DFT results

We ran MACE-MPA-0 (machine-learned potential) on monoclinic O4TiV (space group Pc) and found that its volume of the conventional unit cell is 127.1 Å³ and its number of formula units Z is 2.

When Cu2Al3 (space group P-3m1) is calculated with MACE-MPA-0 (machine-learned potential), the volume of the conventional unit cell is 74.16 Å³, the number of atoms in the cell is 5 and the volume per atom is 14.83 Å³.

We ran HSE06 hybrid DFT on cubic LuNa3O3 (space group Pm-3m) and found that its volume of the conventional unit cell (Z = 1) is 97.24 Å³.

We ran DFT (PBE) on monoclinic GeSi2Sn (space group Cm) and found that its volume of the conventional unit cell is 598.9 Å³, its number of atoms in the cell is 24 and its volume per atom is 24.95 Å³.

When tetragonal KSb2Zn (space group P4/nmm) is calculated with DFT (PBE), the volume of the conventional unit cell is 253.4 Å³ and the number of formula units Z is 2.

We ran r²SCAN+rVV10 on orthorhombic Br7K2RbSn2 (space group Imm2) and found that its volume of the conventional unit cell (Z = 2) is 882.5 Å³ and its volume per atom is 36.77 Å³.

When monoclinic MnPtSe4 (space group C2/m) is calculated with r²SCAN+rVV10, the volume of the conventional unit cell is 254.9 Å³ and the number of formula units Z is 2.

We ran HSE06 hybrid DFT on orthorhombic La3NbO7 (space group Cmcm) and found that its volume of the conventional unit cell (Z = 4) is 655.6 Å³ and its volume per atom is 14.90 Å³.